Computed values

Q: What does SevenNet-0 (machine-learned potential) give for Cd1 S3 Se1 Zn3 in R3m?
A: The unit cell volume (hexagonal axes) is 539.1 Å³ and the number of atoms in the cell is 24.

Q: What does r2SCAN+D4 give for (C4H6O4)(Br2) in P-1?
A: The unit cell volume (Z = 1) is 212.2 Å³.

Q: What does DFT (r2SCAN) give for Fe3 N8 Zn9 in P-1?
A: The unit cell volume (Z = 2) is 455.2 Å³.

Q: What does PET-OMat-S (machine-learned potential) give for ScHfN2 in P4/mmm?
A: The unit cell volume is 46.13 Å³ and the number of atoms in the cell is 4.

Q: What does DFT (LDA) give for ZrNbMoCu in F-43m?
A: The unit cell volume is 256.7 Å³, the number of atoms in the cell is 16 and the volume per atom is 16.05 Å³.

Q: What does PET-OMAD-S (machine-learned potential) give for Bi1 Cs1 Se2 in R-3m?
A: The unit cell volume (hexagonal axes, Z = 3) is 396.5 Å³ and the volume per atom is 33.04 Å³.

Task: estimate the DFT (PBEsol) result for Cs1 Ga4 H4 Sr1 in P2/m.
Answer: unit cell volume (10 atoms) 180.0 Å³

Task: estimate the DFT (r2SCAN) result for C1 Hf3 N3 Ti1 in Amm2.
Answer: unit cell volume (Z = 2) 181.8 Å³

Q: What does DFT (r2SCAN) give for GaTa in Cmmm?
A: The unit cell volume (Z = 2) is 65.85 Å³ and the volume per atom is 16.46 Å³.

Q: What does DFT (PBEsol) give for In1 O6 Tl1 Zr2 in Amm2?
A: The unit cell volume (20 atoms) is 398.2 Å³.

Q: What does r2SCAN+rVV10 give for K1 P1 S1 Se2 in Immm?
A: The unit cell volume is 553.2 Å³, the number of atoms in the cell is 20 and the volume per atom is 27.66 Å³.

Q: What does DFT (LDA) give for Li1 Na2 Rb1 S2 in P4mm?
A: The unit cell volume is 139.4 Å³, the number of atoms in the cell is 6 and the volume per atom is 23.23 Å³.

Task: estimate the DFT (PBE) result for tungsten (W).
Answer: unit cell volume (2 atoms) 32.31 Å³ and volume per atom 16.15 Å³

Q: What does DFT (PBE) give for B5 C2 Tb3 V1 in Cmcm?
A: The unit cell volume (Z = 4) is 502.9 Å³.

Task: estimate the DFT (r2SCAN) result for In1 Lu1 O7 Si2 in C2.
Answer: unit cell volume (Z = 2) 270.9 Å³

Q: What does PET-OMat-S (machine-learned potential) give for F6 Fe1 K3 in Fm-3m?
A: The unit cell volume is 711.4 Å³ and the number of formula units Z is 4.

Task: estimate the DFT (r2SCAN) result for Ge1 S2 Sn1 in R3m.
Answer: unit cell volume (hexagonal axes) 330.2 Å³ and number of formula units Z 3

Task: estimate the DFT (r2SCAN) result for Al1 B3 N2 P2 in Cm.
Answer: unit cell volume (Z = 2) 161.4 Å³

Task: estimate the hybrid DFT (HSE06) result for Hf1 Pd2 Zr1 in Cmmm.
Answer: unit cell volume 148.2 Å³, number of formula units Z 2 and volume per atom 18.53 Å³

Q: What does r2SCAN+rVV10 give for C20H24F6N6O2Si in P-1?
A: The unit cell volume is 512.1 Å³ and the number of formula units Z is 1.

Q: What does HSE06+D3 give for C8H26Ga2N4 in P-1?
A: The unit cell volume (Z = 1) is 336.2 Å³.

Q: What does DFT (r2SCAN) give for Ir1 P1 Sb1 in P2_1/c?
A: The unit cell volume (Z = 4) is 223.9 Å³.

Q: What does DFT (r2SCAN) give for Ag1 Ru1 Zn2 in P4/mmm?
A: The unit cell volume is 56.60 Å³ and the number of formula units Z is 1.

Task: estimate the DFT (r2SCAN) result for Li1 P1 Sn1 in P3m1.
Answer: unit cell volume 68.49 Å³, number of formula units Z 1 and volume per atom 22.83 Å³